First-principles data

Formula; Space group; Theory; Result
CuNa2O12P4; C2/c; r²SCAN; "unit cell volume 971.3 Å³; number of atoms in the cell 76"
Ba3SrMn4F16; Cm; PBE+U; "unit-cell volume 785.8 Å³; number of formula units Z 2; volume per atom 16.37 Å³"